Simulation summary

Calculations on LaRhGa (P63/mmc) with r²SCAN+SOC (remark: doubtful: it includes the strain energy of another functional's geometry) yield an E_form of -0.83 eV/atom.
With r2SCAN meta-GGA, we obtain for La₂Ir₃CuSb₄ (P4̄m2) a cell volume per atom of 22.0 Å³/atom.
With r2SCAN meta-GGA, we obtain for a crystalline ScTiN₂ gate on amorphous ZrO₂ (remark: a learned potential made the glass) a metal work function after separation from the dielectric of 2.222 eV and an unrelaxed work of separation of 1.973 J m-2.
Calculations on SrTm₂O₄ (Pnma) with r2SCAN meta-GGA yield a ratio of bulk modulus to shear modulus of 1.75, a compressional wave velocity of 5.36 km/s, a shear-wave speed cs of 3.05 km/s, a vm of 3.39 km/s, a Debye temperature θD of 419 K and a glass limit of κ_lat of 1.1 W m-1 K-1.